According to r2SCAN+U, orthorhombic Tl2CrSnF6 [Pmmn] has an average partial charge on thallium by Bader partitioning of 0.85 e, an average partial charge on chromium by Bader partitioning of 1.60 e, an average partial charge on tin by Bader partitioning of 1.58 e and an average partial charge on fluorine by Bader partitioning of -0.81 e.
According to MACE-MPA-0 (machine-learned potential), monoclinic CsKTl2O2 [Cm] (remark: without LO-TO splitting) has a top zone-centre optical mode of 320 1/cm.
At the r2SCAN meta-GGA level, hexagonal YSc2Al6 [P6/mmm] shows a ΔH_f of -0.49 eV atom⁻¹.
According to r2SCAN meta-GGA, orthorhombic-I ZrO2 has a Zr–O nearest-neighbor distance of 2.05 Å.
According to r2SCAN+U, monoclinic VO2Te [C2/m] has an average partial charge on vanadium by Bader partitioning of 1.82 e, an average partial charge on oxygen by Bader partitioning of -1.29 e and an average partial charge on tellurium by Bader partitioning of 0.76 e.
According to PBEsol+U, orthorhombic Ca2IrO4 [Pbca] (remark: without LO-TO splitting) has a top zone-centre optical mode of 676 1/cm.
At the r2SCAN meta-GGA level, orthorhombic Ag2FeGeSe4 [Pmn21] (remark: not the ground state) shows a ΔH_f of -0.27 eV atom⁻¹. Experimentally, Ag2FeGeSe4 (phase not stated) has a formation enthalpy of -0.2963 eV/atom (298 K, first of two phase regions, EMF of galvanic cells).
According to r2SCAN+rVV10 shifted to the HSE06 gap, monoclinic C8H12N2O3 [P21] has a direct absorption onset at α = 1 μm⁻¹ of 6.17 eV, a calculated absorption threshold measured from the band-gap energy of 0.07 eV, a direct absorption onset at α = 10 μm⁻¹ of 6.31 eV, a direct absorption coefficient at 589 nm of 0.00 per μm and a theoretical maximum power conversion efficiency of a 0.5 μm thick solar cell from direct absorption of 0.0 %.
According to r2SCAN meta-GGA, VCrP [P-62m] has a maximum local spin magnetic moment μ_spin within a sphere of 0.39 μB.
According to r2SCAN meta-GGA, tetragonal TiSiC2 [P-4m2] has an electron effective mass of 0.52 m_0.
According to r2SCAN meta-GGA, sulvanite Cu3NbSe4 has an energy above the convex hull of 0.0 meV/atom, a cohesive energy of 4.14 eV atom⁻¹ and a ρ of 5.48 g/cc.
At the r2SCAN+rVV10 level, monoclinic PbS3 [P21/m] shows a shear modulus of elasticity of 13 GPa and a Young's modulus of elasticity of 31 GPa.